tetragonal Au₂NiPd₃ [P4/mmm], without spin polarization by WC (remark: doubtful: it includes the strain energy of another functional's geometry) -> energy with respect to the ferromagnetically initialized state 107.2 meV per Ni atom
orthorhombic magnesium orthovanadate [Cmce] by DFT-r2SCAN -> mass per unit volume 3.52 g/cc, energy relative to competing phases -28 meV/atom, cohesion energy 5.70 eV atom⁻¹; vs experimental value: density 3.473 g/cm³ (orthorhombic, calculated from unit cell, X-ray)
BaAu4Al4 [P42/nmc] by DFT-r2SCAN -> bulk resistivity times mean free path along the axis where the product is largest 29.3 ×10⁻¹⁶ Ω m²
orthorhombic Cu₂AsSe₂S [Cmc2₁] by DFT-r2SCAN -> principal component of the electric field gradient at the copper site -2.69 ×10²¹ V/m², EFG asymmetry parameter η at the Cu site 0.93, size of the Cu NMR quadrupolar coupling CQ 14.3 MHz, highest Cu NQR frequency 8.11 MHz, principal component of the electric field gradient at the arsenic site -14.6 ×10²¹ V/m², EFG asymmetry parameter η at the As site 0.09
orthorhombic NiGdKO₃ [Cmcm] by r2SCAN+U -> ΔE_hull 192 meV/atom, mass per unit volume 5.07 g/cc
Rb2Cd3(SO4)3(OH)2·2H2O [Cmc21] by r2SCAN shifted to the HSE06 gap -> photon energy hν at the 1 per micron onset of direct absorption 5.51 eV, calculated optical absorption onset relative to Eg 0.28 eV, photon energy hν at the 10 per micron onset of direct absorption 7.34 eV, absorption coefficient at 589 nm from direct transitions 0.00 per μm, ideal solar cell efficiency for a 0.5 μm thick absorber with direct absorption only 0.0 %
monoclinic Y₆Te₅Se [C2/m] by r2SCAN+rVV10 -> ratio of absorption cross-section to particle volume for a small sphere suspended in water at wavelengths of 400 to 700 nm 26 μm²/μm³, ratio of absorption cross-section to particle volume for a small sphere suspended in water at wavelengths of 700 to 1350 nm 9.2 μm²/μm³
tetragonal SnPtRh₂ [P4/mmm] by DFT-r2SCAN -> ε2^inter(3 eV) 18, ε2^inter(5 eV) 6.8
orthorhombic GdSeO₃Cl [Pnma] by r2SCAN and HSE06 -> strongest IR peak position 643 1/cm, integrated molar absorption coefficient of the strongest IR band 1069 km/mol, total infrared absorption intensity 3714 km/mol, wavenumber of the highest-lying longitudinal polar phonon 901 1/cm
NiFe2Se4 [C2/m] by DFT-r2SCAN -> elastic tensor component C46 1.9 GPa
tetragonal gadolinium vanadate [I4₁/amd] by r2SCAN+U -> calculated dE_g/d ln V -1.07 eV, pressure coefficient of the energy gap (dE_g/dp) 8.1 meV per GPa, calculated hydrostatic deformation potential of the lowest direct gap (dE_g^dir/dlnV) -1.07 eV, relative increase in magnetic moments upon 1% volume expansion 0.01 %
monoclinic GaBiTe [Cm] by r2SCAN+rVV10 and r2SCAN -> average longitudinal optical (LO) phonon energy 20 meV
α-quartz GeO2 [P3121], vacancy of O next to interstitial H by DFT-HSE06 -> E(+/−) - E_VBM 4.67 eV, E_CBM - E(+/−) 0.79 eV
tetragonal Ga₂Pt₉V [P4/mmm] by DFT-r2SCAN -> nearest-neighbour Pt–Pt distance 2.73 Å, nearest-neighbour bond length d(V–Pt) 2.73 Å, nearest-neighbour bond length d(Pt–Ga) 2.74 Å
rhombohedral CaPdC₂O₆ [R-3] by DFT-HSE06 -> calculated E_gap 3.30 eV
YGa₀.₇₅Sc₀.₂₅O₃/YSc₀.₇₅Lu₀.₂₅O₃ heterostructure grown on SrTiO₃(001) by a dielectric-dependent hybrid+SOC -> barrier height for holes going from YGa₀.₇₅Sc₀.₂₅O₃ to YSc₀.₇₅Lu₀.₂₅O₃ -0.484 eV, calculated energy gap of YGa₀.₇₅Sc₀.₂₅O₃ 6.517 eV, calculated energy gap of YSc₀.₇₅Lu₀.₂₅O₃ 6.567 eV
Hf6ZrNb [Amm2] by DFT-r2SCAN -> DOS(EF) 0.85 per eV per atom
B2 NiMn [Pm-3m] by DFT-r2SCAN -> bulk modulus K 152 GPa
tetragonal RhW [P4/mmm] by DFT-PBEsol -> single-crystal elastic constant C13 211.5 GPa, single-crystal elastic constant C33 539.5 GPa, single-crystal elastic constant C44 208.5 GPa, Drude ħω_p (rms average over x, y and z) 7.234 eV, bare in-plane plasma frequency ωp,ab 7.447 eV, unscreened plasma frequency along c 6.787 eV
antiperovskite manganese copper nitride(110), half a plane of Mn termination above MnCuN by DFT-r2SCAN -> specific surface energy 1.79 J m⁻²
WRu4Ga3 [R-3m] by DFT-r2SCAN -> average interband ε₂ between 800 and 2500 nm 15
TiTa2Nb6 [C2/m] by DFT-r2SCAN -> energy width ΔE of the hyperbolic window 0.00 eV, average interband ε₂ between 800 and 2500 nm 43
tetragonal InAu₂Y₃ [P4/mmm] by DFT-r2SCAN (remark: metallic, and in good metals electrons carry most of the heat) -> bulk-to-shear modulus ratio 2.41, speed of longitudinal sound waves 3.77 km/s, transverse acoustic velocity 1.95 km/s, mean sound speed 2.18 km/s, θD 224 K, minimum lattice thermal conductivity 0.51 W/m·K
monoclinic ThRbSe₂Cl [P2₁/m] by r2SCAN+rVV10 -> barycentre of the filled part of the Se 4p band referenced to the valence band edge Ev -0.96 eV, chlorine 3p occupation number per atom 5.5, barycentre of the filled part of the Cl 3p band referenced to the valence band edge Ev -2.46 eV
ScInN2 [Pmmm] by DFT-PBEsol -> bulk modulus K 196 GPa
orthorhombic FeMnYO₅ [Pbam] by DFT-HSE06 -> largest sphere-integrated Fe moment magnitude 3.88 μ_B, largest sphere-integrated Mn moment magnitude 2.57 μ_B, largest sphere-integrated O moment magnitude 0.22 μ_B
orthorhombic Al₃Ga₄Th₂ [Cmce] by Ziman's formula (on r2SCAN's electron-phonon coupling, with PBEsol's spin-orbit correction) -> temperature coefficient of resistivity (TCR) due to electron-phonon scattering at room temperature 0.358 % per K
cubic WZn₃N₄ [P-43m], temperature: 300 by Boltzmann equation in r2SCAN -> average lattice thermal conductivity at room temperature from the Boltzmann transport equation with r2SCAN 41.97 W/m·K, smallest principal value of the lattice thermal conductivity tensor at room temperature calculated with the r²SCAN functional 42.0 W/m·K, ratio of maximum to minimum directional lattice thermal conductivity at room temperature from the Boltzmann transport equation with the r2SCAN functional 1.00, r2SCAN Boltzmann-equation mean phonon linewidth relative to frequency at room temperature 0.53 %, off-diagonal share of the lattice thermal conductivity at room temperature from r2SCAN Boltzmann transport 0.60 %
BL Sb₂SeS₂ by r2SCAN+rVV10 (remark: this method failed a lab check: work of separation) -> separation energy per unit area 0.284 J m⁻²
monoclinic ULiSiO₅ [C2/c] by r2SCAN+U -> average QTAIM charge of Li 0.91 e, average QTAIM charge of U 2.97 e, average QTAIM charge of Si 3.32 e, average QTAIM charge of O -1.44 e
orthorhombic CuAgCaSi₂ [F222] by rev-vdW-DF2 -> V/N 17.8 Å³/atom
Ca2PdNbO6 [P21/m], at 300 K by DFT-r2SCAN -> κL along a 5.1 W/m·K, lattice contribution to the b-axis thermal conductivity 5.8 W/m·K, lattice part of the thermal conductivity along c 4.6 W/m·K